Calculated properties

According to r2SCAN+U, tetragonal Mg30CoFeO32 (space group No. 123) has an energy above the ground-state hull of 6 meV/atom and a mass per unit volume of 3.77 g/cm³.
According to r2SCAN meta-GGA, tetragonal CuZn2AlSe4 (space group No. 121) has a Cu-projected ⟨ωph⟩ of 116 cm-1, a Zn-projected ⟨ωph⟩ of 145 cm-1, an Al-projected ⟨ωph⟩ of 312 cm-1 and a Se-projected ⟨ωph⟩ of 162 cm-1.
At the vdW-DF2 level, Sc2NiGa3 (space group P3m1) shows a volume per atom of 18.6 Å3/atom.
According to r2SCAN and r2SCAN+rVV10, rhombohedral BiCuP2Se6 (space group No. 148) has a maximum polar-mode LO frequency ωLO of 455 cm-1.
According to r2SCAN meta-GGA, tetragonal Cs2TlPaF8 (space group No. 119) has an energy above the ground-state hull of 19 meV/atom, a cohesive energy of 4.84 eV atom⁻¹, a mass per unit volume of 5.55 g/cm³ and a DFT+SOC formation energy of -3.430 eV atom⁻¹.
According to HSE06 hybrid DFT, a (1 1 0)-oriented orthorhombic Y3TaO7 surface (space group No. 20) (terminated by O over O, O and O, from the bulk band edges) has a surface ionization energy of 7.83 eV.
According to HSE06 hybrid DFT, triclinic AgCu8Mg16In7Se32 (space group No. 1) has a theoretical band gap Eg of 0.00 eV.
At the MACE-MPA-0 (machine-learned potential) level, tetragonal La2Rh4FeAs3 (space group No. 115) (remark: without LO-TO splitting) shows an ω_max(Γ) of 221 cm-1.
According to r2SCAN with HSE06 band edges, Ge_Ga in monoclinic BaGa2Ge2O8 (space group No. 14) (4e (0.07, 0.69, 0.06), under optimal growth conditions for forming this defect) has a charge-state +1 formation energy (EF at the VB maximum) of -3.41 eV and a charge-state -1 formation energy (EF at the VB maximum) of 5.71 eV.
At the r2SCAN+rVV10 level, Fm-3m Th(100) on I-42m Zr3GeO8(001) shows a shortest film–substrate distance of 2.37 angstrom and an interface dipole Δ of -0.93 eV.
At the DFT (PBEsol) level, Y4Pt2N (space group Fd-3m) shows a magnetic moment of 0.00 μ_B/atom.
According to HSE06 hybrid DFT, monoclinic SrCa7Mn7TiO22 (space group No. 8) has a largest sphere-integrated Mn moment magnitude of 3.20 Bohr magnetons.